Computed values

Crystal & Symmetry & Theory & Result \\
\hline
Zr₃Li₂N₄ & No. 164 & DFT (r2SCAN) & contrast of the reflectance between polarisations at 633 nm 6 points; redness a* less yellowness b* -20 \\
LaSrC₄ & No. 12 & DFT (r2SCAN) & contrast of the reflectance between polarisations at 633 nm 46 points; mean ε2 of the transitions between bands from 800 to 2500 nm 6.3; mean absorption of a small sphere in water from 700 to 1350 nm 38.6 μm² per μm³; mean absorption of a small sphere in water from 400 to 700 nm 11.8 μm² per μm³ \\